## antifluorite beryllium carbide, Li interstitial defect, in the growth that favours it most
r2SCAN with HSE06 band edges results
formation energy at the VBM for charge state +1: 1.72 eV
formation energy at the VBM for charge state 0: 3.61 eV

## Be2PN3 (space group Cmc21), Mn on Be's site, in the growth that favours it most
r2SCAN with HSE06 band edges results
formation energy at the VBM for charge state 0: 2.01 eV
formation energy at the VBM for charge state -1: 7.32 eV
formation energy at the VBM for charge state -2: 13.08 eV
formation energy at the VBM for charge state -3: 19.23 eV

## spinel Y₂MgSe₄, Ca on the Y site, in the growth that favours it most
r2SCAN+rVV10 with HSE06 band edges results
remark: further charges may be stable
formation energy at the VBM for charge state 0: 1.51 eV
formation energy at the VBM for charge state -1: 1.82 eV

## Ba2SrO3 (space group Immm), Ba vacancy, in the growth that favours it most
r2SCAN with HSE06 band edges results
formation energy at the VBM for charge state 0: 3.10 eV
formation energy at the VBM for charge state -1: 3.30 eV
formation energy at the VBM for charge state -2: 4.00 eV

## BiCu₃S₃ (space group P2₁2₁2₁, #19), Sn on the Bi site, in the growth that favours it most
r2SCAN with HSE06 band edges results
formation energy at the VBM for charge state 0: 1.42 eV
formation energy at the VBM for charge state -1: 1.49 eV

## orthorhombic silver aluminum oxide, O interstitial, in equilibrium with the phases into which the crystal would decompose
r2SCAN with HSE06 band edges results
formation energy at the VBM for charge state +1: 1.17 eV
formation energy at the VBM for charge state -1: 3.50 eV
formation energy at the VBM for charge state -2: 5.83 eV

## scandium(III) telluride (space group Fddd, #70), Te interstitial, in the growth that favours it most
r2SCAN+rVV10 with HSE06 band edges results
remark: further charges may be stable
formation energy at the VBM for charge state 0: 1.89 eV
formation energy at the VBM for charge state -2: 3.88 eV

## CaTe₃O₈ (space group C2/c, #15), C on the O site, site 8f at 0.1 0.24 0.12, in the growth that favours it most
r2SCAN with HSE06 band edges results
formation energy at the VBM for charge state +2: 2.88 eV
formation energy at the VBM for charge state +1: 5.17 eV
formation energy at the VBM for charge state -1: 10.06 eV
formation energy at the VBM for charge state -2: 12.29 eV

## RbBS₃ (space group P2₁/c, #14), Cl on the S site, site 4e at 0.06 0.7 0.87, in the growth that favours it most
r2SCAN with HSE06 band edges results
remark: further charges may be stable
formation energy at the VBM for charge state +1: 0.36 eV
formation energy at the VBM for charge state 0: 1.91 eV
formation energy at the VBM for charge state -1: 3.36 eV

## breyite (calcium metasilicate) (space group P-1, #2), Er on the Ca site, site 2i at 0.24 0.26 0.0, in the growth that favours it most
r2SCAN with HSE06 band edges results
remark: further charges may be stable
formation energy at the VBM for charge state +1: -4.03 eV
formation energy at the VBM for charge state -1: 7.89 eV

## Ca5ZnO6 (space group C2/m), O vacancy, site 8j at 0.24 0.34 0.75, in the growth that favours it most
r2SCAN with HSE06 band edges results
remark: further charges may be stable
formation energy at the VBM for charge state +2: -3.33 eV
formation energy at the VBM for charge state +1: -0.48 eV
formation energy at the VBM for charge state 0: 2.84 eV

## Bi₂In₄S₉ (space group P-3c1, #165), F on the S site, site 12g at 0.03 0.38 0.92, in the growth that favours it most
r2SCAN with HSE06 band edges results
remark: further charges may be stable
formation energy at the VBM for charge state +1: -0.90 eV
formation energy at the VBM for charge state -1: 2.79 eV

## BaYAgTe₃ (space group Cmcm, #63), N on the Te site, site 4c at 0 0.08 0.25, in the growth that favours it most
r2SCAN+rVV10 with HSE06 band edges results
formation energy at the VBM for charge state 0: 2.97 eV
formation energy at the VBM for charge state -1: 2.99 eV

## CsErZnSe₃ (space group Cmcm, #63), Zn on the Er site, in the growth that favours it most
r2SCAN+rVV10 with HSE06 band edges results
formation energy at the VBM for charge state +1: 1.06 eV
formation energy at the VBM for charge state 0: 1.16 eV
formation energy at the VBM for charge state -1: 1.99 eV

## BiCoSe (space group P2₁3, #198), Br on the Se site, in the growth that favours it most
r2SCAN with HSE06 band edges results
formation energy at the VBM for charge state +1: 0.64 eV
formation energy at the VBM for charge state 0: 1.43 eV

## scandium oxychloride (space group Pmmn, #59), Cl interstitial, in the growth that favours it most
r2SCAN+rVV10 with HSE06 band edges results
formation energy at the VBM for charge state +1: 0.17 eV
formation energy at the VBM for charge state 0: 1.96 eV
formation energy at the VBM for charge state -1: 4.07 eV